Calculated properties

Compound & Space group & Functional & Remark & Undoped electrical conductivity over relaxation time along the a axis at 300 K [×10¹⁸ per Ω m s] & Undoped electrical conductivity over relaxation time along the a axis at 600 K [×10¹⁸ per Ω m s] & Undoped electrical conductivity over relaxation time along the a axis at 900 K [×10¹⁸ per Ω m s] & Intrinsic σ/τ along b at 300 K [×10¹⁸ per Ω m s] & Intrinsic σ/τ along b at 600 K [×10¹⁸ per Ω m s] & Intrinsic σ/τ along b at 900 K [×10¹⁸ per Ω m s] \\
\hline
SrCa3Sn2 & #26 & r2SCAN + SOC & The undoped crystal's own electrons and holes change the coefficient by 10 μV/K or more up to 10¹⁸ per cm³ at 600 K and up to 10¹⁹ at 900 K, and the second set's often at heavier doping and lower temperature too. Those values, of which some even have their sign reversed, hang on the gap, and on giving electrons and holes the same relaxation time. r2SCAN usually makes a gap too narrow. HSE06 gives these bands a gap of 0.57 eV & 0.00023 & 0.062 & 0.51 & 5.6e-05 & 0.020 & 0.19 \\